Within r2SCAN+rVV10, VSe2 (P63/mmc) is found to have a mean Bader charge (V) of 1.38 e and a mean Bader charge (Se) of -0.69 e. Within r2SCAN, the Ta-Nb-In compound Ta3Nb2In (C2/m) is found to have a mean Bader charge (Ta) of 0.06 e, a mean Bader charge (Nb) of 0.17 e and a mean Bader charge (In) of -0.54 e. Within r2SCAN+U, WLaSrBaO6 (P-1) is found to have a mean Bader charge (Ba) of 1.57 e, a mean Bader charge (Sr) of 1.63 e, a mean Bader charge (La) of 2.08 e, a mean Bader charge (W) of 2.87 e and a mean Bader charge (O) of -1.36 e. the Zr-Tl compound ZrTl (P4/mmm) was studied in r2SCAN, where its mean Bader charge (Zr) equals 1.00 e and its mean Bader charge (Tl) equals -1.00 e. Within r2SCAN+U, potassium silver copper fluoride (K2AgCuF6) (Fm-3m) is found to have a mean Bader charge (K) of 0.91 e, a mean Bader charge (Ag) of 1.02 e, a mean Bader charge (Cu) of 1.59 e and a mean Bader charge (F) of -0.74 e. Within r2SCAN, yttrium silver sulfide (YAg3S3) (R-3) is found to have a mean Bader charge (Ag) of 0.40 e, a mean Bader charge (Y) of 2.04 e and a mean Bader charge (S) of -1.08 e. orthorhombic lithium borohydride was studied in r2SCAN, where its mean Bader charge (Li) equals 0.91 e, its mean Bader charge (B) equals 1.77 e and its mean Bader charge (H) equals -0.67 e. Within r2SCAN, A15 W3Si is found to have a mean Bader charge (W) of 0.16 e and a mean Bader charge (Si) of -0.47 e. Rb2AgBrF3 (Amm2) was studied in r2SCAN, where its mean Bader charge (Rb) equals 0.90 e, its mean Bader charge (Ag) equals 0.95 e, its mean Bader charge (Br) equals -0.50 e and its mean Bader charge (F) equals -0.75 e. Within r2SCAN, the Y-Zr compound YZr2 (Cmcm) is found to have a mean Bader charge (Y) of 0.76 e and a mean Bader charge (Zr) of -0.38 e. yttrium scandium selenide (YSc3Se4) (Cmmm) was studied in r2SCAN, where its mean Bader charge (Y) equals 1.70 e, its mean Bader charge (Sc) equals 1.57 e and its mean Bader charge (Se) equals -1.60 e. the Hf-Co-Sn compound Hf2Co2Sn (P4/mbm) was studied in r2SCAN, where its mean Bader charge (Hf) equals 1.45 e, its mean Bader charge (Co) equals -1.12 e and its mean Bader charge (Sn) equals -0.66 e.